First-principles data

r²SCAN+U run on CeMo3(BO3)4 (#155) finished: average Bader volume of Ce = 18.1 Å³, average Bader volume of Mo = 12.7 Å³, average Bader volume of B = 1.5 Å³, average Bader volume of O = 13.6 Å³
r²SCAN run on Fe2NiCuN (#123) finished: average Bader volume of Fe = 10.5 Å³, average Bader volume of Ni = 11.0 Å³, average Bader volume of Cu = 13.4 Å³, average Bader volume of N = 8.1 Å³
r²SCAN+rVV10 run on BaSr2In2Sb4 (#12) finished: average Bader volume of Ba = 28.1 Å³, average Bader volume of Sr = 22.3 Å³, average Bader volume of In = 26.8 Å³, average Bader volume of Sb = 45.4 Å³
r²SCAN+rVV10 run on KAuZrTe2Se (#11) finished: average Bader volume of K = 21.3 Å³, average Bader volume of Au = 23.1 Å³, average Bader volume of Zr = 14.4 Å³, average Bader volume of Te = 39.6 Å³, average Bader volume of Se = 35.0 Å³
r²SCAN+rVV10 run on C3H4BrN3O3Pb (#33) finished: average Bader volume of Pb = 22.7 Å³, average Bader volume of C = 6.9 Å³, average Bader volume of O = 17.1 Å³, average Bader volume of N = 12.8 Å³, average Bader volume of H = 3.0 Å³, average Bader volume of Br = 37.8 Å³
r²SCAN run on Cs2LaGdO4 (#164) finished: average Bader volume of Cs = 30.4 Å³, average Bader volume of La = 19.0 Å³, average Bader volume of Gd = 15.8 Å³, average Bader volume of O = 16.4 Å³
r²SCAN run on AgAu3Zn5 (P63/mcm) finished: average Bader volume of Ag = 16.2 Å³, average Bader volume of Au = 21.3 Å³, average Bader volume of Zn = 12.2 Å³
r²SCAN run on Y4CoGa12 (Im-3m) finished: average Bader volume of Y = 15.3 Å³, average Bader volume of Co = 15.0 Å³, average Bader volume of Ga = 19.4 Å³
r²SCAN+rVV10 run on Cs2CdGeCl6 (#225) finished: average Bader volume of Cs = 37.0 Å³, average Bader volume of Cd = 15.6 Å³, average Bader volume of Ge = 15.4 Å³, average Bader volume of Cl = 30.3 Å³
r²SCAN run on Y2TeO6 (#19) finished: average Bader volume of Y = 12.6 Å³, average Bader volume of Te = 8.4 Å³, average Bader volume of O = 14.2 Å³
r²SCAN+U run on Mg14ZnCoO16 (#123) finished: average Bader volume of Mg = 4.5 Å³, average Bader volume of Zn = 8.5 Å³, average Bader volume of Co = 8.8 Å³, average Bader volume of O = 13.7 Å³
r²SCAN+rVV10 run on RbHgAuS2 (#13) finished: average Bader volume of Rb = 28.2 Å³, average Bader volume of Hg = 22.6 Å³, average Bader volume of Au = 27.8 Å³, average Bader volume of S = 28.9 Å³
r²SCAN run on Er2Mo2C3 (#12) finished: average Bader volume of Er = 14.7 Å³, average Bader volume of Mo = 16.5 Å³, average Bader volume of C = 12.9 Å³
r²SCAN+U run on Co3O5F (#10) finished: average Bader volume of Co = 6.8 Å³, average Bader volume of O = 9.8 Å³, average Bader volume of F = 9.6 Å³
r²SCAN run on Hf3Co8Ni (R3m) finished: average Bader volume of Hf = 13.2 Å³, average Bader volume of Co = 12.9 Å³, average Bader volume of Ni = 13.7 Å³
r²SCAN run on Pd6AgAu2 (C2/m) finished: average Bader volume of Pd = 15.3 Å³, average Bader volume of Ag = 14.7 Å³, average Bader volume of Au = 17.5 Å³